Ca3Mn2O5 (Immm) was studied in r2SCAN+rVV10, where its cell volume equals 244.9 Å³, its number of formula units Z equals 2 and its volume per atom equals 12.25 Å³.
Within RPBE, RuNi (R-3m) is found to have a volume of the conventional unit cell (hexagonal axes, 6 atoms) of 76.64 Å³.